{"formula": "Mn2RhAuN", "sg": "No. 123", "xc": "DFT-r2SCAN", "largest spin moment within a sphere [μB]": 3.34, "best other order less best altermagnet [meV per magnetic atom]": -118}
{"formula": "MgIrNbO6", "sg": "No. 102", "xc": "DFT-r2SCAN", "largest spin moment within a sphere [μB]": 0.75, "best other order less best altermagnet [meV per magnetic atom]": -34}
{"formula": "Zr4FeZn3", "sg": "No. 123", "xc": "DFT-r2SCAN", "largest spin moment within a sphere [μB]": 1.81}
{"formula": "MgFeGeO4", "sg": "No. 74", "xc": "r2SCAN+U", "largest spin moment within a sphere [μB]": 3.47, "best other order less best altermagnet [meV per magnetic atom]": -6.4}
{"formula": "Fr2RbCuF6", "sg": "No. 225", "xc": "DFT-r2SCAN", "largest spin moment within a sphere [μB]": 1.22}
{"formula": "KAuPaTe3", "sg": "No. 63", "xc": "r2SCAN+rVV10", "largest spin moment within a sphere [μB]": 1.08}
{"formula": "Fe7Ti3O15", "sg": "No. 9", "xc": "r2SCAN+U", "largest spin moment within a sphere [μB]": 3.93, "mean spin splitting in the top 1 eV of filled states [eV]": 0.015, "mean spin splitting in the bottom 1 eV of empty states [eV]": 0.016, "best other order less best altermagnet [meV per magnetic atom]": 12}
{"formula": "Ti6MoIn", "sg": "No. 166", "xc": "DFT-r2SCAN", "largest spin moment within a sphere [μB]": 1.27}
{"formula": "Mn2GaCrO6", "sg": "No. 1", "xc": "r2SCAN+U", "largest spin moment within a sphere [μB]": 3.37}
{"formula": "CdRuTeO6", "sg": "P-31c", "xc": "DFT-r2SCAN", "largest spin moment within a sphere [μB]": 1.13}
{"formula": "CsYCoS3", "sg": "No. 63", "xc": "r2SCAN+rVV10", "largest spin moment within a sphere [μB]": 2.26}
{"formula": "LiInCr4O8", "sg": "No. 216", "xc": "r2SCAN+U", "largest spin moment within a sphere [μB]": 2.42, "best other order less best altermagnet [meV per magnetic atom]": -1.9}
{"formula": "Ag3RuBr2F6", "sg": "C2/m", "xc": "DFT-r2SCAN", "largest spin moment within a sphere [μB]": 1.53}
{"formula": "CrNb2O6", "sg": "No. 15", "xc": "r2SCAN+U", "largest spin moment within a sphere [μB]": 2.94}
{"formula": "Ba3MgW2O9", "sg": "No. 5", "xc": "r2SCAN+U", "largest spin moment within a sphere [μB]": 0.39, "best other order less best altermagnet [meV per magnetic atom]": -31}
{"formula": "CoInZrS3", "sg": "No. 63", "xc": "DFT-r2SCAN", "largest spin moment within a sphere [μB]": 1.74}
{"formula": "Mn2CoSn", "sg": "No. 44", "xc": "DFT-r2SCAN", "largest spin moment within a sphere [μB]": 3.71}
{"formula": "Nb4MnRu3", "sg": "No. 123", "xc": "DFT-r2SCAN", "largest spin moment within a sphere [μB]": 0.41}
{"formula": "PbFeP2O7", "sg": "No. 14", "xc": "r2SCAN+U", "largest spin moment within a sphere [μB]": 3.42, "best other order less best altermagnet [meV per magnetic atom]": -0.5}
{"formula": "scheelite CsRuO4", "xc": "DFT-r2SCAN", "largest spin moment within a sphere [μB]": 0.37}
{"formula": "FeRu6Al5", "sg": "Immm", "xc": "DFT-r2SCAN", "largest spin moment within a sphere [μB]": 2.91}
{"formula": "Li2Cu2O(SO4)2", "sg": "No. 84", "xc": "r2SCAN+U", "largest spin moment within a sphere [μB]": 0.70, "best other order less best altermagnet [meV per magnetic atom]": -1.9}
{"formula": "VCrMn", "sg": "No. 107", "xc": "DFT-r2SCAN", "largest spin moment within a sphere [μB]": 3.07}
{"formula": "CoNb4Te4", "sg": "No. 55", "xc": "r2SCAN+rVV10", "largest spin moment within a sphere [μB]": 1.32}
{"formula": "Cs2NbI4Br2", "sg": "No. 139", "xc": "r2SCAN+rVV10", "largest spin moment within a sphere [μB]": 0.67}
{"formula": "NpSnBr6", "sg": "No. 12", "xc": "r2SCAN+rVV10", "largest spin moment within a sphere [μB]": 3.00}
{"formula": "YFeAl3", "sg": "No. 62", "xc": "DFT-r2SCAN", "largest spin moment within a sphere [μB]": 1.99, "best other order less best altermagnet [meV per magnetic atom]": -75}
{"formula": "Bi2ZnVO6", "sg": "Cm", "xc": "r2SCAN+U", "largest spin moment within a sphere [μB]": 0.72}
{"formula": "Ag3CrF8", "sg": "C222", "xc": "r2SCAN+U", "largest spin moment within a sphere [μB]": 2.22}